Simulation summary

crystal  space group  functional  real part of the dielectric function at 633 nm  imaginary dielectric function ε2(633 nm)
CaMgInGa  F-43m, #216  r2SCAN  -19  8.1